DFT results

HSE06 run on BaAgScTe3 [Pnma, no. 62] finished: calculated smallest direct gap = 1.10 eV
r2SCAN+rVV10 run on Sr2PdCu [R3m, no. 160] finished: bulk modulus B = 28 GPa
r2SCAN run on perovskite manganese metagermanate, (100) facet finished: surface energy γ = 1.2 J/m2
r2SCAN run on InPO4·H2O [P-1, no. 2] finished: second-order elastic constant C24 = 3.1 GPa, second-order elastic constant C25 = -2.0 GPa, second-order elastic constant C26 = 8.5 GPa, second-order elastic constant C34 = -17.4 GPa, second-order elastic constant C35 = -10.9 GPa, second-order elastic constant C36 = -1.2 GPa